Simulation summary

When La$_2$YNi$_2$ (Cmmm, No. 65) is calculated with GGA-PBEsol (remark: without LO-TO splitting), the top zone-centre optical mode is 161 cm^-1.
When the Zr$_3$Ir/a-ZrO$_2$ interface is calculated with r²SCAN (remark: a learned potential made the glass), the metal work function after separation from the dielectric is 3.440 eV and the rigid work of separation is 3.787 J/m².